r2SCAN+U predicts that LuCuO2 (space group P63/mmc) (temperature: 300) has a lattice thermal conductivity in its best direction at 300 K by the Boltzmann equation in r2SCAN+U of 23.96 W/(m K), a mean lattice thermal conductivity with one isotope of each element at 300 K by the Boltzmann equation in r2SCAN+U of 22.04 W/(m K), a share of the heat-carrying phonons' scattering that is by four-phonon collisions at 300 K by the Boltzmann equation in r2SCAN+U of 10.0 %, a free path beyond which half of the heat is carried at 300 K by the Boltzmann equation in r2SCAN+U of 176.7 nm, a lattice thermal conductivity along a at 300 K by the Boltzmann equation in r2SCAN+U of 20.64 W/(m K) and a lattice thermal conductivity along b at 300 K by the Boltzmann equation in r2SCAN+U of 20.64 W/(m K).